| formula | space group | method | result | measured |
|---|---|---|---|---|
| monoclinic AlPd2Ba2 | C2/c, no. 15 | r2SCAN | electric field gradient Vzz at Ba -11.3 ×10²¹ V/m²; quadrupole asymmetry parameter for barium 0.79; absolute value of eQV_zz/h at the barium nucleus 64.4 MHz; highest ν_NQR(Ba) 35.3 MHz; electric field gradient Vzz at Pd 10.6 ×10²¹ V/m²; quadrupole asymmetry parameter for palladium 0.38 | - |
| SrPt2GaSi | P4/nmm | r2SCAN | interband contribution to ε2 at 3 eV 5.4; interband contribution to ε2 at 5 eV 5.1 | - |
| orthorhombic In2IrRh | Pmmm, no. 47 | r2SCAN | interband contribution to ε2 at 3 eV 11; interband contribution to ε2 at 5 eV 6.7 | - |
| orthorhombic CaAg(010)/rhombohedral cesium oxide (0001) stack | - | r2SCAN+rVV10 | minimum distance across the interface d_min 3.96 Å; interfacial dipole 1.09 eV | - |
| P42/mnm TaO2(100) on Ia-3 Lu2O3(110) | - | r2SCAN+rVV10 | minimum distance across the interface d_min 1.88 Å; interfacial dipole 2.42 eV | - |
| monoclinic Pb3P2O8 | C2/c, no. 15 | r2SCANh | calculated min. direct gap 4.91 eV; ρ_calc 6.59 g/cm³; energy above the lowest-energy combination of other phases 18 meV per atom | density = 7.38 g/cm³ (low-temperature monoclinic, single crystal, directly measured density) |
| tetragonal MoLa2C2 | P42/mnm, no. 136 | r2SCAN | interband ε2 averaged over 800–2500 nm 31 | - |
| AgAuSn2 | R3m | r2SCAN | N_4d(EF) of Ag in states/(eV·Ag atom) 0.051; N_5d(EF) of Au in states/(eV·Au atom) 0.094; N_5s(EF) of Sn in states/(eV·Sn atom) 0.087; N_5p(EF) of Sn in states/(eV·Sn atom) 0.46 | - |